HSE06 predicts that SiGe3 [P-4m2] ((001)-plane biaxial strain: -1%) has a calculated lowest direct band-gap energy E_dir of 1.293 eV.
Measurements on SrSe (NaCl structure, Fm-3m) at ambient pressure find a smallest direct gap of 4.47 eV (2 K, at X). GW (G0W0@PBE) gives rocksalt SrSe [Fm-3m] (under 6 GPa pressure) a calculated lowest direct band-gap energy E_dir of 3.783 eV.